Calculated properties

Crystal, Functional, Remark, Valence offset (film less substrate) [eV], Conduction offset (film less substrate) [eV], observed
film of silicon (110) on cubic zinc sulfide (110), r2SCAN+rVV10 with HSE06 band edges, -, 1.69, -0.600, "the interface of Si with ZnS: valence band offset = 0.7 eV (in size, (111) face)"
film of silicon (111) on ε-GaSe (0001), r2SCAN+rVV10 with HSE06 band edges, -, 0.39, -0.27, "the interface of Si with GaSe: valence band offset = 0.74 eV (Si's edge is the higher, amorphous Si on cleaved GaSe, photoemission), conduction band offset = 0.2 eV (in size, amorphous Si on cleaved GaSe, photoemission)"
film of ScAlN2 (100) [wurtzite (11-20)] on indium antimonide (110), r2SCAN+rVV10 with HSE06 band edges, -, -1.63, 2.49, -
film of barium selenide (100) on rubidium sulfide (111), r2SCAN+rVV10 with HSE06 band edges, -, 0.24, -0.05, -
film of orthorhombic calcium stannate (010) on Hg2GeSe4 (001), r2SCAN+rVV10 with HSE06 band edges, -, -1.33, 1.76, -
film of Sr2ZnN2 (001) on hexagonal molybdenum disulfide (0001), r2SCAN+rVV10 with HSE06 band edges, -, 0.69, 0.87, -
R-3m CdCl2(0001) on P63/mmc BN(0001), r2SCAN+rVV10 with HSE06 band edges, -, -2.07, -2.73, -
"film of cubic cadmium sulfide (100) on copper aluminum ditelluride (001), coincidence cell 3", r2SCAN+rVV10 with HSE06 band edges, not checked against measurements, -1.51, -1.51, -